Computed values

PbTi(BO₃)₂ (space group R3̄) by r²SCAN+rVV10, harmonic => ratio of the lowest phonon gap's upper edge to its lower (1 if there is no gap) by r2SCAN 1.16, zero-point energy by r2SCAN 93.6 meV per atom, vibrational entropy at 298 K by r2SCAN 179 J/(mol K)
AlGaN2 (space group Cm) by PBEsol => mean linear thermal expansion coefficient at 300 K 3.283 10⁻⁶/K, mean Grüneisen parameter at 300 K 0.766, heat capacity at constant pressure at 300 K 66.36 J/(mol K), entropy at 298.15 K 53.92 J/(mol K)
Ti-Zn compound Ti₅Zn₃ (space group P4/mmm) by r2SCAN => energy above hull 3 meV/atom, cohesive energy 3.68 eV/atom, states at Fermi level 0.74 per eV per atom, unenhanced Sommerfeld coefficient 13.84 mJ/(mol K²), density 5.68 g/cm³
In-Ga-Sn compound InGa₃Sn (space group P1̄) by r2SCAN => energy above hull 104 meV/atom, cohesive energy 2.73 eV/atom, states at Fermi level 0.41 per eV per atom, unenhanced Sommerfeld coefficient 4.80 mJ/(mol K²), density 6.64 g/cm³, formation energy with spin-orbit coupling 0.105 eV/atom
RuRhGa2 (space group P4/mmm) by PET-OMAD-S (machine-learned potential) => entropy at 298.15 K 126.40 J/(mol K)
Zr-Ni-Al compound Zr₄Ni₂Al₅ (space group P2/m) by r2SCAN => energy above hull 147 meV/atom, cohesive energy 5.03 eV/atom, states at Fermi level 0.47 per eV per atom, unenhanced Sommerfeld coefficient 12.2 mJ/(mol K²), density 5.25 g/cm³
Mg4Ag3Ga5 (space group P-1) by r2SCAN => energy above hull 75 meV/atom, cohesive energy 2.55 eV/atom, states at Fermi level 0.28 per eV per atom, unenhanced Sommerfeld coefficient 7.9 mJ/(mol K²), density 5.73 g/cm³
RuTlOCl₄ (space group C2/m) by PBEsol+DMFT => electronic heat capacity coefficient γ 4.676 mJ/(mol K²)